Calculated properties

With r2SCAN+rVV10, we obtain for trigonal Ca(OH)2(0001) on top of fcc Pd(111) (remark: this method missed its lab check) a bulk static dielectric constant of the film material along the film normal of 4.34 and a bulk ε∞,zz of the film material (z along the film normal) of 2.49.